We ran r2SCAN on Sr4Mg3In (P4/mmm) and found that its volume of the unit cell (8 atoms) is 287.8 Å³.
We ran r²SCANh on ilmenite-type lithium metaarsenate and found that its volume of the unit cell (hexagonal axes, Z = 6) is 281.4 Å³.
We ran PBEsol on Co3Zn2 (P4/mmm) and found that its volume of the unit cell (Z = 2) is 113.2 Å³.
We ran MACE-MPA-0 (machine-learned potential) on Y2Ru2Zn (Immm) and found that its volume of the unit cell (Z = 2) is 203.1 Å³.
We ran revTPSS on Co3Al (Fm-3m) and found that its volume of the unit cell is 176.5 Å³ and its number of formula units Z is 4.
We ran MACE-MPA-0 (machine-learned potential) on BVO (P4/nbm) and found that its volume of the unit cell is 156.6 Å³ and its number of formula units Z is 2.
We ran MACE-MPA-0+D3(BJ) (machine-learned potential) on ScAl3GeO8 (Cm) and found that its volume of the unit cell is 281.3 Å³ and its number of atoms in the cell is 26.
When KLaZr2O6 (P4/mmm) is calculated with PBEsol, the volume of the unit cell is 139.2 Å³, the number of formula units Z is 1 and the volume per atom is 13.92 Å³.
We ran PBEsol on rutile MgF2 (P42/mnm) and found that its volume of the unit cell is 65.37 Å³ and its number of atoms in the cell is 6.
We ran r2SCAN on Ca3RuInP4 (P-4m2) and found that its volume of the unit cell is 400.7 Å³, its number of atoms in the cell is 18 and its volume per atom is 22.26 Å³.
We ran PBEsol on Pb2CGe (P-4m2) and found that its volume of the unit cell is 195.0 Å³ and its number of atoms in the cell is 8.
We ran PBEsol on CoPdSi (P4/nmm) and found that its volume of the unit cell (6 atoms) is 80.06 Å³.